First-principles data

Within r2SCAN+rVV10 with HSE06 band edges, interstitial H in Ba2MgAs2 in Cmc21 (in the growth that favours it most) is found to have a defect formation energy E^f for a mid-gap Fermi level of 1.16 eV.
Within r2SCAN with HSE06 band edges, Se on P's site in Zn7P10 in Fdd2 (site 16b at 0.08 0.25 0.21, in the growth that favours it most) (remark: further charges may be stable) is found to have a defect formation energy E^f for a mid-gap Fermi level of 0.24 eV.
Lithium replacing magnesium (Li_Mg) in CdMgSe2 in P-4m2, no. 115 (in the growth that favours it most) was studied in r2SCAN+rVV10 with HSE06 band edges (remark: further charges may be stable), where its defect formation energy E^f for a mid-gap Fermi level equals 0.38 eV.
An aluminum-on-magnesium antisite defect (Al_Mg) in AlMg2CuSe4 in I-42m, no. 121 (in the growth that favours it most) was studied in r2SCAN with HSE06 band edges (remark: further charges may be stable), where its defect formation energy E^f for a mid-gap Fermi level equals 0.38 eV.
Oxygen replacing nitrogen (O_N) in Rb2PtC4N4 in Imma, no. 74 (site 8i at 0.22 0.25 0.97, in equilibrium with the phases into which the crystal would decompose) was studied in r2SCAN with HSE06 band edges, where its defect formation energy E^f for a mid-gap Fermi level equals 1.52 eV.
Interstitial H in WO3 in P21/c (in the growth that favours it most) was studied in r2SCAN with HSE06 band edges, where its defect formation energy E^f for a mid-gap Fermi level equals -0.97 eV.
Within r2SCAN with HSE06 band edges, an antimony vacancy defect (Vac_Sb) in SmLi3Sb2 in P-3m1, no. 164 (in the growth that favours it most) (remark: further charges may be stable) is found to have a defect formation energy E^f for a mid-gap Fermi level of 0.68 eV.
Within r2SCAN+rVV10 with HSE06 band edges, Y on Ba's site in BaYAgSe3 in Cmcm (in the growth that favours it most) is found to have a defect formation energy E^f for a mid-gap Fermi level of 1.44 eV.
A fluorine interstitial (F_i) in PdZnF6 in R-3, no. 148 (in the growth that favours it most) was studied in r2SCAN with HSE06 band edges, where its defect formation energy E^f for a mid-gap Fermi level equals 2.64 eV.
A copper vacancy defect (Vac_Cu) in SnZnCu2S4 in Pmn2_1, no. 31 (in the growth that favours it most) was studied in r2SCAN with HSE06 band edges, where its defect formation energy E^f for a mid-gap Fermi level equals 0.45 eV.
Magnesium replacing aluminum (Mg_Al) in Al2CaSr5O8F2 in Fmm2, no. 42 (in the growth that favours it most) was studied in r2SCAN with HSE06 band edges (remark: further charges may be stable), where its defect formation energy E^f for a mid-gap Fermi level equals 0.20 eV.
A selenium interstitial (Se_i) in B1 SrSe (in the growth that favours it most) was studied in r2SCAN+rVV10 with HSE06 band edges, where its defect formation energy E^f for a mid-gap Fermi level equals 1.88 eV.
Fluorine replacing oxygen (F_O) in SiP2O7 in P6_3/m, no. 176 (site 12i at 0.06 0.33 0.09, in the growth that favours it most) was studied in r2SCAN with HSE06 band edges, where its defect formation energy E^f for a mid-gap Fermi level equals 1.50 eV.
Carbon replacing antimony (C_Sb) in AgBa2Sb in Fm-3m, no. 225 (in the growth that favours it most) was studied in r2SCAN+rVV10 with HSE06 band edges, where its defect formation energy E^f for a mid-gap Fermi level equals 4.14 eV.
Carbon replacing silicon (C_Si) in β-SiB3 (site 8i at 0.23 0.25 0.56, in the growth that favours it most) was studied in r2SCAN with HSE06 band edges, where its defect formation energy E^f for a mid-gap Fermi level equals 2.44 eV.
Within r2SCAN with HSE06 band edges, a germanium vacancy defect (Vac_Ge) in Zn2GeSiP4 in I-4, no. 82 (in the growth that favours it most) (remark: further charges may be stable) is found to have a defect formation energy E^f for a mid-gap Fermi level of 2.57 eV.
Within r2SCAN with HSE06 band edges, a bismuth vacancy defect (Vac_Bi) in Cd2BiAg3O6 in C2/m, no. 12 (in equilibrium with the phases into which the crystal would decompose) is found to have a defect formation energy E^f for a mid-gap Fermi level of 6.48 eV.
Carbon replacing bismuth (C_Bi) in BiAlNi2Ti2 in I-42d, no. 122 (in the growth that favours it most) was studied in r2SCAN with HSE06 band edges (remark: further charges may be stable), where its defect formation energy E^f for a mid-gap Fermi level equals 5.67 eV.
Within r2SCAN+rVV10 with HSE06 band edges, fluorine replacing sulfur (F_S) in Sn3SrS4 in Pm, no. 6 (site 1a at 0.92 0 0.74, in the growth that favours it most) is found to have a defect formation energy E^f for a mid-gap Fermi level of 1.43 eV.
A palladium vacancy defect (Vac_Pd) in PdCuSbS3 in P2_12_12_1, no. 19 (in the growth that favours it most) was studied in r2SCAN with HSE06 band edges, where its defect formation energy E^f for a mid-gap Fermi level equals 1.05 eV.
Se on S's site in Mg5SeS4 in I4/mmm (site 4e at 0 0 0.1, in the growth that favours it most) was studied in r2SCAN with HSE06 band edges, where its defect formation energy E^f for a mid-gap Fermi level equals 0.04 eV.
Within r2SCAN with HSE06 band edges, sulfur replacing oxygen (S_O) in Rh2O3(II)-type Ga2O3 (site 8d at 0.15 0.39 0.4, in the growth that favours it most) (remark: further charges may be stable) is found to have a defect formation energy E^f for a mid-gap Fermi level of 2.66 eV.
Br on S's site in AgScP2S6 in P-31c (in the growth that favours it most) was studied in r2SCAN+rVV10 with HSE06 band edges (remark: further charges may be stable), where its defect formation energy E^f for a mid-gap Fermi level equals 1.53 eV.
An oxygen interstitial (O_i) in ReLi5O6 in C2/m, no. 12 (in the growth that favours it most) was studied in r2SCAN with HSE06 band edges, where its defect formation energy E^f for a mid-gap Fermi level equals 2.87 eV.
Nickel replacing zinc (Ni_Zn) in GaZn2AgO4 in I-42m, no. 121 (in equilibrium with the phases into which the crystal would decompose) was studied in r2SCAN with HSE06 band edges (remark: further charges may be stable), where its defect formation energy E^f for a mid-gap Fermi level equals 0.85 eV.
Cobalt replacing calcium (Co_Ca) in Ca3N2 in R-3c, no. 167 (in the growth that favours it most) was studied in r2SCAN with HSE06 band edges, where its defect formation energy E^f for a mid-gap Fermi level equals 1.55 eV.
A calcium interstitial (Ca_i) in CuCaAs in P6_3/mmc, no. 194 (in the growth that favours it most) was studied in r2SCAN with HSE06 band edges (remark: further charges may be stable), where its defect formation energy E^f for a mid-gap Fermi level equals 5.07 eV.
Interstitial hydrogen (H_i) in perovskite RhLaO3 (in the growth that favours it most) was studied in r2SCAN with HSE06 band edges, where its defect formation energy E^f for a mid-gap Fermi level equals 1.27 eV.
Lithium replacing magnesium (Li_Mg) in Mg6SeS5 in C2/m, no. 12 (site 4i at 0.26 0 0.75, in the growth that favours it most) was studied in r2SCAN with HSE06 band edges (remark: further charges may be stable), where its defect formation energy E^f for a mid-gap Fermi level equals -0.20 eV.
A selenium vacancy defect (Vac_Se) in Bi2Sr2O2Se3 in C2/m, no. 12 (site 4i at 0.37 0 0.29, in the growth that favours it most) was studied in r2SCAN with HSE06 band edges (remark: further charges may be stable), where its defect formation energy E^f for a mid-gap Fermi level equals 1.28 eV.
Arsenic replacing sulfur (As_S) in Cu3PSe2S2 in Pmn2_1, no. 31 (in the growth that favours it most) was studied in r2SCAN with HSE06 band edges, where its defect formation energy E^f for a mid-gap Fermi level equals 0.73 eV.
Within r2SCAN with HSE06 band edges, nitrogen replacing oxygen (N_O) in bridgmanite (MgSiO3) in Pnma, no. 62 (site 8d at 0.2 0.55 0.7, in the growth that favours it most) is found to have a defect formation energy E^f for a mid-gap Fermi level of 1.49 eV.